Computed values

compound; space group; method; remark; result
Ir₃NiSi₂; Fmmm; r2SCAN meta-GGA; -; unit cell volume (48 atoms) 684.9 Å³
Mg₂Ti₃; C2/m; r2SCAN meta-GGA; -; unit cell volume (Z = 32) 3086 Å³
ScAuSi; P6̄m2; r2SCAN meta-GGA; -; "unit cell volume (Z = 2) 106.0 Å³; volume per atom 17.66 Å³"
Pr7O8Te2; R-3m; r2SCAN+D4; -; "unit cell volume (hexagonal axes) 983.8 Å³; number of atoms in the cell 51"
ZnFeO2; Pmmm; PET-OMat-S (machine-learned potential); doubtful; "unit cell volume 41.81 Å³; number of atoms in the cell 4; volume per atom 10.45 Å³"
Ce3GeO8; I-42m; r2SCAN meta-GGA; -; "unit cell volume (Z = 2) 313.4 Å³; volume per atom 13.06 Å³"
CdSb₂O₄; P2/m; r2SCAN+D4; -; unit cell volume (14 atoms) 225.3 Å³
CdMg3O4; Cmmm; BEEF-vdW; -; "unit cell volume 173.4 Å³; number of atoms in the cell 16; volume per atom 10.84 Å³"
K2Ce(PO4)2; I41/amd; BEEF-vdW; -; unit cell volume (52 atoms) 868.4 Å³
Sr₂LaCu₃O₇; Pmmm; r2SCAN meta-GGA; -; "unit cell volume 168.7 Å³; number of atoms in the cell 13; volume per atom 12.98 Å³"
α-iron tetraphosphide; P2₁/c; rev-vdW-DF2; -; "unit cell volume (30 atoms) 433.2 Å³; volume per atom 14.44 Å³"
SrBi2In2O7; R32; DFT (PBEsol); -; "unit cell volume (hexagonal axes) 692.3 Å³; number of atoms in the cell 36; volume per atom 19.23 Å³"
Y₄As₃; R3̄m; r2SCAN meta-GGA; -; unit cell volume (hexagonal axes, 21 atoms) 562.2 Å³
MgBi2F12; P-1; rVV10; -; unit cell volume (Z = 1) 209.1 Å³
HfZrTi2Ni4Ge4; Pm; vdW-DF3-opt2; -; "unit cell volume 188.0 Å³; number of formula units Z 1"
Nb₂CN; Pmm2; r2SCAN meta-GGA; -; unit cell volume (4 atoms) 44.72 Å³